Calculated properties

r2SCAN+rVV10 gives La2SbN in Pnma an E_form of -1.55 eV per atom. DFT-r2SCAN predicts that Sc12Zr24C24N12F in R3 (no spin) has an E_form of -1.23 eV per atom. DFT-PBEsol predicts that monoclinic Pb2Sn2HgS5 (lead tin mercury sulfide) in Cm (Cm ordering, 62% unlike pairs) has an E_form of -0.42 eV per atom. DFT-r2SCAN gives tetragonal TiMo3 intermetallic in P4/mmm an E_form of -0.10 eV per atom. DFT-r2SCAN predicts that monoclinic Sc6GeAs2S3 in C2/m has an E_form of -1.77 eV per atom. rSCAN gives tetragonal dibismuth tetroxide in P4_2/mnm (relaxed from the rutile structure) (remark: doubtful: it includes the strain energy of another functional's geometry) an E_form of -1.09 eV per atom. PET-MAD (a learned potential that was trained on r2SCAN), at its own relaxed structure and not DFT's predicts that SbO2 in Pna21 has an E_form of -1.47 eV per atom. In experiments on it, the formation enthalpy is -214 kcal/mol for Sb2O4 (orthorhombic, 298 K). DFT (LDA) gives orthorhombic CsK2Br3 (cesium potassium bromide) in Immm (remark: doubtful: it includes the strain energy of another functional's geometry) an E_form of -1.96 eV per atom. r2SCAN+rVV10 gives Ag2GeTe2S in Cmc21 an E_form of -0.09 eV per atom. DFT-r2SCAN predicts that tetragonal Ca2Pd4InGe3 (calcium palladium indium germanide) in P-4m2 has an E_form of -0.70 eV per atom. DFT (LDA) gives orthorhombic InAl3P3As in Pmm2 an E_form of -0.47 eV per atom. DFT-HSE06 predicts that trigonal Au3CuIn2Sn6 intermetallic in P-3m1 (remark: doubtful: it includes the strain energy of another functional's geometry) has an E_form of -0.02 eV per atom.